DFT results

DFT-r2SCAN gives hexagonal MgZr₄SnC₂ (space group P6̄m2) a calculated energy band gap of 0.00 eV.
HSE03 predicts that a sheet of monoclinic ordered Sn₀.₈Ge₀.₂Se₂ (space group C2/m) (2 layers thick) has a calculated energy band gap of 0.96 eV.